crystal & space group & functional & result \\
\hline
monoclinic V$_5$Al$_2$ & C2/m, No. 12 & DFT (r2SCAN) & EFG tensor eigenvalue V$_{zz}$ for Al -1.47 ×10²¹ V/m²; asymmetry parameter η of the Al EFG tensor 0.62; size of the Al NMR quadrupolar coupling C$_Q$ 5.22 MHz; highest Al NQR frequency 1.47 MHz \\
orthorhombic CH$_3$Br & Cmc2$_1$, No. 36 & r2SCAN+rVV10 & EFG tensor eigenvalue V$_{zz}$ for C 5.02 ×10²¹ V/m²; asymmetry parameter η of the C EFG tensor 0.00; EFG tensor eigenvalue V$_{zz}$ for Br 71.6 ×10²¹ V/m²; asymmetry parameter η of the Br EFG tensor 0.01; size of the Br NMR quadrupolar coupling C$_Q$ 534 MHz; highest Br NQR frequency 267 MHz \\